crystal & symmetry & theory & real part of the dielectric function at 633 nm & ε$_{2}$ at 633 nm \\
\hline
La3Pt4As4 & Immm & r2SCAN meta-GGA & 3.5 & 14 \\